[PET-MAD-S 1.6 (machine-learned potential)] Au3AgSn2 in Cmcm: cell volume (24 atoms) = 529.1 Å³
[r²SCAN] Hf3TiN in C2/m: cell volume = 352.4 Å³, number of formula units Z = 4, volume per atom = 17.62 Å³
[r²SCAN] Li6BaCu3 in P6/mmm: volume of the unit cell (10 atoms) = 217.4 Å³, volume per atom = 21.74 Å³
[GGA-PBEsol] Zr6Ga2Al in P-62m: unit cell volume = 182.3 Å³, number of formula units Z = 1
[GGA-PBEsol] Ca6SeTe2S3 in C2: cell volume (Z = 2) = 617.9 Å³, volume per atom = 25.75 Å³
[LDA] Ge5SSeTe3 in Cm: unit cell volume (20 atoms) = 473.7 Å³
[MS1] Pt2Te2SeS in Pm: unit cell volume = 134.6 Å³, number of formula units Z = 1, volume per atom = 22.43 Å³
[BEEF-vdW] PdIn2 in I4/mcm: conventional cell volume (12 atoms) = 262.3 Å³
[revPBE] Pt2PdRuSi4 in Pm: cell volume V = 121.0 Å³, number of atoms in the cell = 8
[GGA-PBE] tin (Sn) in Fm-3m: unit cell volume (4 atoms) = 112.5 Å³
[PET-OMat-S (machine-learned potential)] Pd4Si in Cmmm: cell volume V (Z = 2) = 155.5 Å³, volume per atom = 15.55 Å³
[vdW-DF2] Nb2ZrSe4Te2 in P-3m1: unit cell volume = 255.6 Å³, number of atoms in the cell = 9
[r²SCAN] TaW7 in P4/mmm: unit cell volume = 129.0 Å³, number of atoms in the cell = 8
[HSE] PZT 75/25 (Pb4Zr3TiO12) in Pm: cell volume = 282.8 Å³, number of atoms in the cell = 20
[r²SCAN] Ni3InPb2 in P6/mmm: cell volume (6 atoms) = 109.5 Å³, volume per atom = 18.25 Å³
[rigid-ion Morse (force field)] Sr2MgGe2O7 melilite: unit cell volume (24 atoms) = 377.1 Å³